DFT results

crystal & symmetry & case & functional & remark & surface energy [J/m2] \\
\hline
TlBi2F7 & P21/c & (001) surface & DFT (r2SCAN) & perhaps lowered by a distortion & 0.22 \\
In4Te3 & Pnnm, no. 58 & (120) surface & r2SCAN+rVV10 & - & 0.45 \\
Mn2MoF7 & C2 & (010) surface & DFT (r2SCAN) & may be polar & 0.66 \\
Hf15SiO32 & P-4m2, no. 115 & (201) surface & r2SCAN+rVV10 & - & 1.67 \\
Co4Pd & R-3m, no. 166 & (10-11) surface, t_film = 8.8 Å & hybrid DFT (HSE06) & doubtful: it includes the strain energy of another functional's geometry & 1.49 \\
Sc4CN & P2/m, no. 10 & (100) surface, terminated by 2 Sc over CN & DFT (r2SCAN) & - & 1.17 \\
CdGeO3 perovskite & Pnma, no. 62 & (210) surface & DFT (r2SCAN) & - & 1.04 \\
Ir7Rh2 & P-31m & (11-20) surface, 7.0 Å film & hybrid DFT (HSE06) & doubtful: it includes the strain energy of another functional's geometry & 3.11 \\
OI-HfO2 & - & (011) surface & DFT (r2SCAN) & - & 1.68 \\
Sn2TcO6 & Pbcn, no. 60 & (110) surface & DFT (r2SCAN) & - & 1.56 \\
D019 Ti3Ga & P6_3/mmc, no. 194 & (10-10) surface & DFT (r2SCAN) & - & 2.06 \\
La6PtZn5 & Cmmm, no. 65 & (010) surface, t_film = 7.8 Å & DFT (PBEsol) & - & 0.95 \\
Y2AlThN4H & I4/mcm & (100) surface & DFT (r2SCAN) & - & 1.66 \\
In2GaN3 & P6_1, no. 169 & (11-20) surface & DFT (r2SCAN) & - & 1.53 \\
MgHgSn2P4 & I-4 & (001) surface & r2SCAN+rVV10 & - & 0.85 \\
Sr5Ca2 & C2/m & (001) surface, 9.1 Å film & PET-OMAD-S (machine-learned potential) & - & 0.41 \\
As15Te2S16Br15 & P1, no. 1 & (102) surface & r2SCAN+rVV10 & may be polar & 0.33 \\
LiMg2Tl & Fm-3m & (111) surface, ending in half a plane of Li over Mg & DFT (r2SCAN) & - & 0.58 \\
AcCu2Zn9 & I4_1/amd, no. 141 & (321) surface & DFT (r2SCAN) & - & 1.31 \\
CsRb2TlAt4 & R-3m & (02-21) surface & r2SCAN+rVV10 & - & 0.23 \\
Ti3C2N & Immm, no. 71 & (010) surface, t_film = 6.4 Å & hybrid DFT (HSE06) & doubtful: it includes the strain energy of another functional's geometry & 1.70 \\
CaPb3Se4 & Cmmm, no. 65 & (201) surface & r2SCAN+rVV10 & - & 0.40 \\
NaSrCaSiO4F & Ima2, no. 46 & (001) surface & DFT (r2SCAN) & may be polar & 1.00 \\
Hf2Ni3CuAl2 & P3m1, no. 156 & (11-20) surface, t_film = 6.1 Å & HSE12s & doubtful: it includes the strain energy of another functional's geometry & 2.17 \\
Mg3Ni7As4 & C2/m, no. 12 & (100) surface, spin polarisation off & DFT (r2SCAN) & - & 1.06 \\
HfZrAsP & R3m, no. 160 & (11-20) surface, t_film = 5.5 Å & PET-OMat-S (machine-learned potential) & - & 1.57 \\
Pr3Mn4Sn4 & Immm, no. 71 & (100) surface, terminated by Pr3Mn4Sn4 over Pr3Mn4Sn4 & DFT (r2SCAN) & - & 1.22 \\
Y3Sc2AlN6 & C2/m, no. 12 & (010) surface, t_film = 4.9 Å & DFT (PBEsol) & - & 2.72 \\
Cu2Ga2Te3S & C2, no. 5 & (110) surface & DFT (r2SCAN) & - & 0.39 \\
Fe8Co2Ga & C2/m, no. 12 & (112) surface & DFT (r2SCAN) & - & 2.37 \\
CaNi2Ge2 & I4/mmm & (101) surface, ending in half a plane of Ca over Ni & DFT (r2SCAN) & - & 1.30 \\
Zr5BN4 & I4/m, no. 87 & (310) surface & DFT (r2SCAN) & - & 1.58 \\